| Formula | Space group | System | Theory | Remark | Result |
|---|---|---|---|---|---|
| melt-quenched amorphous SnInGeOx (Sn:In:Ge = 49:35:16) | - | - | r2SCAN+rVV10 | a learned potential made the glass | lattice vibrational entropy at 300 K 2.42 k_B per atom; ZPVE 68.1 meV per atom |
| Ru3RhAl4 | Cmmm, no. 65 | - | PBEsol+DMFT | - | coefficient of the T-linear term in the electronic heat capacity 14.544 mJ/(mol K²) |
| Zr2TiNi3PdAs4 | Pm | - | DFT (r2SCAN) | - | hull distance 28 meV per atom; crystal binding energy relative to isolated atoms 4.98 eV/atom; total density of states (TDOS) at E_F 0.15 per eV per atom; bare linear specific-heat coefficient γ_b 3.8 mJ/(mol K²); crystallographic density D_x 7.60 g/cm³ |
| Sr7Mg5Cd12As16 | P-3m1, no. 164 | element: Mg | a learned potential, harmonic, at constant volume, without any electrons' part, on a structure that the potential relaxed and DFT didn't | - | MLIP harmonic C_V(298 K) 956 J/(mol K) |
| Fe3Pt | Immm, no. 71 | - | DFT (r2SCAN) | - | hull distance 31 meV per atom; crystal binding energy relative to isolated atoms 5.09 eV/atom; total density of states (TDOS) at E_F 0.66 per eV per atom; bare linear specific-heat coefficient γ_b 6.24 mJ/(mol K²); crystallographic density D_x 11.66 g/cm³; formation energy per atom including spin-orbit coupling -0.173 eV/atom |
| Ti4CuZn | P4/mmm, no. 123 | - | DFT (r2SCAN) | - | hull distance 1 meV per atom; crystal binding energy relative to isolated atoms 4.16 eV/atom; total density of states (TDOS) at E_F 0.70 per eV per atom; bare linear specific-heat coefficient γ_b 9.84 mJ/(mol K²); crystallographic density D_x 5.67 g/cm³ |
| melt-quenched amorphous As–Se–S (5 at.% As, 68 at.% Se and 27 at.% S) | - | - | r2SCAN+rVV10 | a learned potential made the glass | lattice vibrational entropy at 300 K 4.99 k_B per atom; ZPVE 29.2 meV per atom |
| Rb3PbPu3S8 | R-3m, no. 166 | - | r2SCAN+rVV10 | - | hull distance 19 meV per atom; crystal binding energy relative to isolated atoms 4.41 eV/atom; total density of states (TDOS) at E_F 0.56 per eV per atom; bare linear specific-heat coefficient γ_b 20.0 mJ/(mol K²); crystallographic density D_x 5.46 g/cm³; formation energy per atom including spin-orbit coupling -1.645 eV/atom |
| YScCuNi | F-43m, no. 216 | fixed YScIrNi cell | PBEsol+DMFT | - | coefficient of the T-linear term in the electronic heat capacity 8.276 mJ/(mol K²) |
| DyPdGa | Pnma, no. 62 | - | DFT (r2SCAN) | - | hull distance 0.0 meV per atom; total density of states (TDOS) at E_F 0.54 per eV per atom; bare linear specific-heat coefficient γ_b 3.81 mJ/(mol K²); crystallographic density D_x 9.67 g/cm³ |
| rhombohedral cobalt hexafluorozirconate (CoZrF6) | - | - | r2SCAN+U | - | 50 K vibrational entropy 18.4 J/(mol K); 100 K vibrational entropy 63.2 J/(mol K); 200 K vibrational entropy 145.6 J/(mol K); 298 K vibrational entropy 208.8 J/(mol K); 600 K vibrational entropy 336.0 J/(mol K); 1000 K vibrational entropy 435.2 J/(mol K) |
| RhPt2 | P-3m1, no. 164 | - | PBEsol+DMFT | - | coefficient of the T-linear term in the electronic heat capacity 16.446 mJ/(mol K²) |
| Ca3Mg3In2Ga | P-62m, no. 189 | - | DFT (r2SCAN) | - | hull distance 0.0 meV per atom; crystal binding energy relative to isolated atoms 2.52 eV/atom; total density of states (TDOS) at E_F 0.61 per eV per atom; bare linear specific-heat coefficient γ_b 12.96 mJ/(mol K²); crystallographic density D_x 3.45 g/cm³ |
| Sc2MnIr3Si4 | P-4m2, no. 115 | - | DFT (r2SCAN) | - | hull distance 65 meV per atom; crystal binding energy relative to isolated atoms 6.04 eV/atom; total density of states (TDOS) at E_F 0.53 per eV per atom; bare linear specific-heat coefficient γ_b 12.5 mJ/(mol K²); crystallographic density D_x 8.82 g/cm³; formation energy per atom including spin-orbit coupling -0.907 eV/atom |
| Co3Ga2Al2 | R-3m, no. 166 | - | PBEsol+DMFT | - | coefficient of the T-linear term in the electronic heat capacity 19.957 mJ/(mol K²) |
| Hf3MnFe2 | P4/mmm, no. 123 | - | DFT (r2SCAN) | - | hull distance 86 meV per atom; crystal binding energy relative to isolated atoms 5.36 eV/atom; total density of states (TDOS) at E_F 0.67 per eV per atom; bare linear specific-heat coefficient γ_b 9.42 mJ/(mol K²); crystallographic density D_x 12.12 g/cm³; formation energy per atom including spin-orbit coupling -0.102 eV/atom |
| HgSn2Bi2 | P4/mbm, no. 127 | - | r2SCAN+rVV10 | - | hull distance 153 meV per atom; crystal binding energy relative to isolated atoms 2.40 eV/atom; total density of states (TDOS) at E_F 0.44 per eV per atom; bare linear specific-heat coefficient γ_b 5.20 mJ/(mol K²); crystallographic density D_x 9.52 g/cm³; formation energy per atom including spin-orbit coupling 0.159 eV/atom |
| Mg6Cu16Si7 | Fm-3m, no. 225 | - | DFT (r2SCAN) | - | Cv (T = 50 K) 151 J/(mol K); Cv (T = 100 K) 400 J/(mol K); Cv (T = 200 K) 603 J/(mol K); Cv (T = 298 K) 664 J/(mol K); Cv (T = 600 K) 708 J/(mol K); Cv (T = 1000 K) 716 J/(mol K) |
| Sb-doped Ni3In7 (Sb on 7/14 In sites) | - | - | DFT (r2SCAN) | it fails the test of stability | relative volume change upon formation from the pure elements -13.29 %; formation energy -0.0393 eV/atom; E(compound) − E(competing phases) 0.2041 eV/atom |
| LaCoNiAs2 | P4/nmm | - | DFT (r2SCAN) | - | crystal binding energy relative to isolated atoms 4.64 eV/atom; total density of states (TDOS) at E_F 0.57 per eV per atom; bare linear specific-heat coefficient γ_b 6.70 mJ/(mol K²); crystallographic density D_x 7.96 g/cm³ |
| La2RuZn | Amm2, no. 38 | - | DFT (r2SCAN) | - | hull distance 122 meV per atom; crystal binding energy relative to isolated atoms 4.17 eV/atom; total density of states (TDOS) at E_F 0.77 per eV per atom; bare linear specific-heat coefficient γ_b 7.28 mJ/(mol K²); crystallographic density D_x 7.14 g/cm³ |
| HfS2 | Fd-3m | - | DFT (r2SCAN) | - | lowest ω_opt(Γ) (< 0 if imaginary) 52.47 1/cm; orientation-averaged linear thermal expansion coefficient α_L(300 K) 8.896 10⁻⁶/K; Grüneisen parameter at 300 K 0.810; isobaric heat capacity C_p at T = 300 K 68.13 J/(mol K); entropy (298.15 K) 88.92 J/(mol K) |
| Sc2Fe5C4 | Fmmm, no. 69 | - | DFT (r2SCAN) | - | hull distance 192 meV per atom; crystal binding energy relative to isolated atoms 5.67 eV/atom; total density of states (TDOS) at E_F 0.69 per eV per atom; bare linear specific-heat coefficient γ_b 17.8 mJ/(mol K²); crystallographic density D_x 6.16 g/cm³ |
| LaAuSn | P63/mmc | - | DFT (r2SCAN) | - | hull distance 18 meV per atom; crystal binding energy relative to isolated atoms 4.48 eV/atom; total density of states (TDOS) at E_F 0.23 per eV per atom; bare linear specific-heat coefficient γ_b 1.62 mJ/(mol K²); crystallographic density D_x 9.35 g/cm³; formation energy per atom including spin-orbit coupling -0.952 eV/atom |
| Ba3AcIr2O9 | P63/mmc, no. 194 | - | DFT (r2SCAN) | - | hull distance 0.0 meV per atom; crystal binding energy relative to isolated atoms 5.56 eV/atom; total density of states (TDOS) at E_F 0.34 per eV per atom; bare linear specific-heat coefficient γ_b 11.9 mJ/(mol K²); crystallographic density D_x 8.09 g/cm³; formation energy per atom including spin-orbit coupling -2.283 eV/atom |
| Zn2GaAl2 | I4/mmm, no. 139 | - | a learned potential, harmonic, on a structure that the potential relaxed and DFT didn't | - | first phononic band gap edge ratio from a machine-learned interatomic potential (upper/lower, 1 when there is no gap) 1; zero-point energy from a machine-learned potential 26.1 meV per atom; harmonic lattice entropy at 298 K from ML force field phonons 190.5 J/(mol K) |
| ScHf2Pt2 | P4/mbm | - | DFT (r2SCAN) | - | hull distance 105 meV per atom; crystal binding energy relative to isolated atoms 6.61 eV/atom; total density of states (TDOS) at E_F 0.77 per eV per atom; bare linear specific-heat coefficient γ_b 9.15 mJ/(mol K²); crystallographic density D_x 13.5 g/cm³; formation energy per atom including spin-orbit coupling -0.987 eV/atom |
| SrIn2Se2S2 | Cccm, no. 66 | - | r2SCAN+rVV10 | - | 50 K vibrational entropy 39.9 J/(mol K); 100 K vibrational entropy 102.9 J/(mol K); 200 K vibrational entropy 198.1 J/(mol K); 298 K vibrational entropy 261.8 J/(mol K); 600 K vibrational entropy 380.1 J/(mol K); 1000 K vibrational entropy 468.3 J/(mol K) |
| melt-quenched amorphous TaSiTeOx (Ta:Si:Te = 64:30:6) | - | - | r2SCAN+rVV10 | a learned potential made the glass | lattice vibrational entropy at 300 K 2.27 k_B per atom; ZPVE 80.3 meV per atom |
| FeB-type hafnium monoboride (HfB) | - | - | PET-OMAD-S (machine-learned potential) | - | lowest ω_opt(Γ) (< 0 if imaginary) 123.9 1/cm; orientation-averaged linear thermal expansion coefficient α_L(300 K) 6.503 10⁻⁶/K; Grüneisen parameter at 300 K 1.318; isobaric heat capacity C_p at T = 300 K 39.94 J/(mol K); entropy (298.15 K) 45.30 J/(mol K) |
| Gd5In3O | I4/mcm, no. 140 | - | DFT (r2SCAN) | - | hull distance 0.0 meV per atom; crystal binding energy relative to isolated atoms 4.48 eV/atom; total density of states (TDOS) at E_F 0.59 per eV per atom; bare linear specific-heat coefficient γ_b 12.60 mJ/(mol K²); crystallographic density D_x 7.85 g/cm³ |
| WCu3As4 | Cm, no. 8 | - | PET-MAD, harmonic, on a structure that the potential relaxed and DFT didn't | - | first phononic band gap edge ratio from a machine-learned interatomic potential (upper/lower, 1 when there is no gap) 1; zero-point energy from a machine-learned potential 29.5 meV per atom; harmonic lattice entropy at 298 K from ML force field phonons 277.6 J/(mol K) |